Task: estimate the r²SCAN shifted to the HSE06 gap+SOC result for Cs4Rb2BiSb in P-6m2.
Answer: refractive index at 589 nm (across c) 1.96 and refractive index at 589 nm (along c) 2.10

Task: estimate the r²SCAN result for Nd3Si2S8I in C2/c (600 K).
Answer: frequency below which heat is carried in 100 nm grains (50%) 38 cm-1 and frequency below which heat is carried in 100 nm grains (90%) 172 cm-1

Task: estimate the r²SCAN result for ordered Cs0.5Rb1.5HgPb in Pm.
Answer: volume 44.3 Å³/atom

Task: estimate the r²SCAN result for alpha-OsP4 in P2_1/c (600 K).
Answer: frequency below which heat is carried (50%) 70 cm-1 and frequency below which heat is carried (90%) 161 cm-1

Task: estimate the HSE06+SOC result for electrons in Sr3Co(CN)3 in P6_3/m.
Answer: Seebeck coefficient at 600 K (doping 1e+18 per cm³) -567 μV/K, Seebeck coefficient at 600 K (doping 1e+19 per cm³) -370 μV/K, Seebeck coefficient at 600 K (doping 1e+20 per cm³) -184 μV/K and Seebeck coefficient at 600 K (doping 1e+21 per cm³) -58 μV/K

Q: What does rVV10 give for MoSnS2Se2 in C2/m?
A: The calculated band gap is 0.00 eV.

Q: What does r²SCAN+rVV10 give for Ti2AsSe2 in R-3m?
A: The nearest neighbours (Ti–Se) is 2.56 Å and the nearest neighbours (Ti–As) is 2.57 Å.

Q: What does HSE give for Ag2Fe(BO3)2 in P-1?
A: The sizes of the largest moments within atomic spheres (Fe) is 4.07 μB, the sizes of the largest moments within atomic spheres (Ag) is 0.27 μB and the sizes of the largest moments within atomic spheres (O) is 0.14 μB.

Q: What does r²SCAN+rVV10 with HSE06 band edges give for the hexagonal Na3P(0001)/tetragonal SrO2(001) interface?
A: The valence offset (film less substrate) is 2.91 eV and the conduction offset (film less substrate) is -0.64 eV.

Task: estimate the r²SCAN shifted to the HSE06 gap result for ErScO2Se in P2_1/m.
Answer: refractive index at 589 nm (nearly perpendicular to the bc plane) 2.31, refractive index at 589 nm (along b) 2.35 and refractive index at 589 nm (at 3° from c) 2.49

Q: What does rVV10 give for Sn2NbS3Se3 in P3m1 (at 2 GPa)?
A: The lowest optical phonon at the zone centre (negative if imaginary) is 26.46 cm⁻¹.

Task: estimate the a dielectric-dependent hybrid+SOC result for the interface of β-(Al0.25Ga0.75)2O3 with β-(Al0.75In0.25)2O3, pseudomorphic on β-Ga2O3(010) (remark: this method failed a lab check: barrier for holes).
Answer: hole barrier from the first layer into the second 0.304 eV

Q: What does r²SCAN give for ordered Cs0.5Rb0.5PbCl3 in Pmn2_1?
A: The lowest optical phonon at the zone centre (negative if imaginary) is 22.21 cm⁻¹, the mean electronic relative permittivity is 3.231 and the long-wavelength refractive index (mean over directions) is 1.797.

Task: estimate the r²SCAN+SOC result for VMnAl2 in F-43m.
Answer: orbital moments (spins along a, V) -0.019 μB and orbital moments (spins along a, Mn) 0.007 μB

Q: What does HSE give for Rb3AuCl2 in I4/mmm?
A: The calculated least direct gap is 3.38 eV, the calculated band gap with spin-orbit coupling is 3.31 eV and the calculated least direct gap with spin-orbit coupling is 3.31 eV.

Q: What does PET-OMat-S (machine-learned potential) give for ZrCu4Al8 in I4/mmm?
A: The energy of formation is -0.27 eV/atom.

Task: estimate the r²SCAN result for orthorhombic Mo5TeO16.
Answer: energy of formation -1.95 eV/atom

Q: What does r²SCAN give for Fe2Co in Cmmm?
A: The interband ε2 (3 eV) is 16 and the interband ε2 (5 eV) is 5.3.

Q: What does HSE give for a random alloy of CaCo0.5Mg0.5Si2O6 in C2/c?
A: The calculated band gap is 4.78 eV.

Task: estimate the r²SCAN result for GdBiCu2O2S2 in P4mm.
Answer: largest spin moment within a sphere 6.85 μB

Task: estimate the PET-OMat-S+D3(BJ) (machine-learned potential) result for a neutral Cd vacancy (site 5 of 5) in Cd5Zn2S4Se3 in R3m (42-atom cell, from the pure elements).
Answer: defect formation energy 2.48 eV

Q: What does r²SCAN+rVV10 with HSE06 band edges give for Be on Al's site in Al2Se3 in Cc (site 4a at 0 0.08 0, in the growth that favours it most) (remark: further charges may be stable)?
A: The formation energy with Fermi level at valence band top (charge +1) is 1.45 eV, the formation energy with Fermi level at valence band top (charge 0) is 0.76 eV and the formation energy with Fermi level at valence band top (charge -1) is 1.64 eV.

Task: estimate the r²SCAN result for TmPdAs in Pnma.
Answer: band centre from the Fermi level (filled shells, As 4p) -4.11 eV

Q: What does MACE-MPA-0 (machine-learned potential) give for BaFe2C2 in I4/mmm (-1.5% biaxial strain in the (001) plane)?
A: The lowest optical phonon at the zone centre (negative if imaginary) is 54.47 cm⁻¹.